DFT results

1. ordered Mg0.5Zn0.5Se (Pmn2_1), vacancy on the Zn sublattice (VZn), growth conditions most conducive to defect formation: r2SCAN+rVV10 with HSE06 band edges formation energy at the VBM for charge state +3 1.64 eV, formation energy at the VBM for charge state +2 1.35 eV, formation energy at the VBM for charge state 0 2.65 eV, formation energy at the VBM for charge state -1 2.93 eV, formation energy at the VBM for charge state -2 4.47 eV
2. barium copper gallium fluoride Ba2Cu2GaF12 (P-1): DFT-r2SCAN stiffness coefficient c45 -3.8 GPa, stiffness coefficient c46 0.3 GPa, stiffness coefficient c56 -0.7 GPa
3. potassium tin chloride KSn2Cl5 (I4/mcm), (101) slab, terminated by a half-occupied layer of Cl over Cl and Sn: r2SCAN+rVV10 tensile surface stress τ averaged over in-plane directions 0.1 N/m
4. BaTi2As2O (P4/mmm): DFT-r2SCAN largest site-resolved magnetic moment 0.43 μB, volume magnetization μ0M 0.00 T, magnitude of the spin polarisation P at the Fermi energy 0.00 %
5. single-layer WSSe (S side down)/TiN(110) interface: r2SCAN+rVV10 unrelaxed work of adhesion 1.150 J/m2, interlayer spacing at the contact 2.534 Å, work function Φ of the contact 3.065 eV, vacuum level change (sheet-covered minus bare surface) 0.581 eV
6. C4H10Se (P2_1), pressure: 2 GPa: DFT (LDA) directionally averaged hole effective mass (harmonic mean) 3.806 m_e
7. RbZnSbCl6 (P312): DFT-r2SCAN r2SCAN gap without SOC 3.70 eV
8. rubidium sodium aluminum fluoride Rb2NaAl6F21 (C2), Rb-site Ba (BaRb): r2SCAN with HSE06 band edges (remark: further charges may be stable; By its imaginary polar vibration the perfect crystal would distort at 0 K, and these numbers are for the undistorted form) no-phonon line energy for hole trapping by the defect in charge state 0 8.31 eV, structural relaxation energy after a defect of charge 0 captures a hole 1.17 eV, average phonon energy for hole capture in charge state 0 48 meV, lower bound on the electron–phonon coupling strength (Huang–Rhys S) for hole capture at defect charge 0 24.2, classical barrier for nonradiative hole capture in charge state 0 10.90 eV, peak emission energy Eem for hole capture at charge 0 (if radiative) 7.14 eV